{"formula": "Ag2 Cs2 Hf1 S4", "sg": "C222, No. 21", "xc": "a model fitted to full electron-phonon transport (PBEsol, on bands fitted to HSE06's, with spin-orbit coupling)", "best power factor with holes, as a mean over directions, by a model fitted to full matrix elements [μW/(cm K²)]": 4.2, "best power factor with electrons, as a mean over directions, by a model fitted to full matrix elements [μW/(cm K²)]": 5.3}
{"formula": "bromellite (BeO)", "xc": "a model fitted to full electron-phonon transport (PBEsol, on bands fitted to HSE06's, with spin-orbit coupling)", "best power factor with holes, as a mean over directions, by a model fitted to full matrix elements [μW/(cm K²)]": 38}
{"formula": "Be1 Te1", "sg": "F-43m, No. 216", "xc": "a model fitted to full electron-phonon transport (PBEsol, on bands fitted to HSE06's, with spin-orbit coupling)", "best power factor with holes, as a mean over directions, by a model fitted to full matrix elements [μW/(cm K²)]": 36}
{"formula": "Sb1 Se2", "sg": "C2/m, No. 12", "xc": "a model fitted to full electron-phonon transport (PBEsol, on bands fitted to HSE06's, with spin-orbit coupling)", "remark": "not converged", "best power factor with holes, as a mean over directions, by a model fitted to full matrix elements [μW/(cm K²)]": 11}